Simulation summary

YBiTe(0 0 1) surface in No. 129 was studied in r²SCAN+rVV10, where its specific surface energy equals 0.59 J/m².

Sc6IrCo5(0 1 0) surface in No. 65 (6.6 Å thin film) was studied in BEEF-vdW (remark: doubtful: it includes the strain energy of another functional's geometry), where its specific surface energy equals 1.85 J/m².

Cd8Te7S(3 1 1) surface in No. 216 was studied in r²SCAN (remark: may be polar), where its specific surface energy equals 0.50 J/m².

Ag6Cu(11-20) surface in No. 148 (7.5 Å thin film) was studied in LDA (remark: doubtful: it includes the strain energy of another functional's geometry), where its specific surface energy equals 1.58 J/m².

Cd2BeO3(3 1 0) surface in No. 36 was studied in r²SCAN, where its specific surface energy equals 0.91 J/m².

Within r²SCAN+rVV10, the (110) surface of Cu2SiTe2Se in Cmc21 is found to have a specific surface energy of 0.43 J/m².

Within r²SCAN, the (010) surface of InSbS4 in Imma (ending in half a plane of SbS2 over S) is found to have a specific surface energy of 0.26 J/m².

Mo2AlC(11-20) surface in No. 160 (7.5 Å thin film) was studied in GGA-PBEsol, where its specific surface energy equals 2.72 J/m².

The (0001) surface of CaMg2P2 in P-3m1 was studied in r²SCAN, where its specific surface energy equals 0.77 J/m².

Within r²SCAN+U+rVV10, copper(I) perrhenate(1 2 0) surface in No. 62 is found to have a specific surface energy of 0.43 J/m².

Ho3N2(10-13) surface in No. 164 was studied in r²SCAN, where its specific surface energy equals 1.25 J/m².

La27MnIr17(1 0 0) surface in No. 1 was studied in r²SCAN, where its specific surface energy equals 0.82 J/m².